Computed values

SrNiO3 (Pm-3m, #221) / r²SCAN (remark: doubtful) / spin polarization around the Fermi energy: -40.59 %
Rh6CoNi (Pmma), 2 + 2 superlattice / PBEsol / spin polarization around the Fermi energy: 1.13 %